Task: estimate the DFT (r2SCAN) result for BaCaMg2Ga2 (P-3m1).
Answer: volume of the unit cell 168.8 Å³ and number of formula units Z 1

Task: estimate the SevenNet-l3i5 (machine-learned potential) result for hexagonal LaOs$_{3}$Si$_{2}$ (lanthanum osmium silicide) (P6/mmm).
Answer: volume of the conventional unit cell 103.7 Å³, number of atoms in the cell 6 and volume per atom 17.28 Å³